KAgHfTe2Se (#11), Tb on the Ag site / r2SCAN+rVV10 with HSE06 band edges (remark: further charges may be stable) / unpaired electron count excluding 4f shells at charge +2: 0.00 / unpaired electron count excluding 4f shells at charge +1: 1
Cl6DyNa3 (P2_1/c, #14), point defect Dy_Na, reduced coordinates (0.21, 0.09, 0.74), position 4e / r2SCAN+rVV10 with HSE06 band edges / unpaired electron count excluding 4f shells at charge +2: 0.00 / unpaired electron count excluding 4f shells at charge +1: 1 / unpaired electron count excluding 4f shells at charge 0: 2 / unpaired electron count excluding 4f shells at charge -1: 1
CaO6Y2Zr (R3, #146), point defect Gd_Ca / r2SCAN with HSE06 band edges / unpaired electron count excluding 4f shells at charge +1: 0.00 / unpaired electron count excluding 4f shells at charge 0: 1 / unpaired electron count excluding 4f shells at charge -2: 1
Tb2S3 (Pnma), Mg on Tb's site, site 4c at 0.01 0.25 0.19 / r2SCAN with HSE06 band edges / unpaired electron count excluding 4f shells at charge +1: 0.00 / unpaired electron count excluding 4f shells at charge 0: 1 / unpaired electron count excluding 4f shells at charge -1: 0.00
OS2Y2 (P2_1/c, #14), point defect Nd_Y, reduced coordinates (0.36, 0.55, 0.25), position 4e / r2SCAN with HSE06 band edges / unpaired electron count excluding 4f shells at charge +1: 1 / unpaired electron count excluding 4f shells at charge 0: 0.00
P4Pr3Rb3S16 (P-1, #2), point defect Rb_Pr, site multiplicity 2, Wyckoff letter i, coordinates 0.26, 0.72, 0.26 / r2SCAN+rVV10 with HSE06 band edges / unpaired electron count excluding 4f shells at charge 0: 0.00 / unpaired electron count excluding 4f shells at charge -1: 1 / unpaired electron count excluding 4f shells at charge -2: 0.00
CaMg3N4Si (I4_1/a, #88), point defect Sm_Ca / r2SCAN with HSE06 band edges (remark: further charges may be stable) / unpaired electron count excluding 4f shells at charge +1: 0.00 / unpaired electron count excluding 4f shells at charge 0: 1